Crystal  Symmetry  System  Theory  Result
HfO2(010) (Pbca) covered by rhombohedral MgPdF6(01-12)  -  -  r2SCAN+rVV10  work of separation (WoS) 1.43 J/m^2; smallest cross-interface atomic separation 2.01 angstrom; interfacial dipole energy 0.70 eV
Y5Zr6NbN12  P4/mmm  (110) surface  GGA-PBEsol  work function 2.32 eV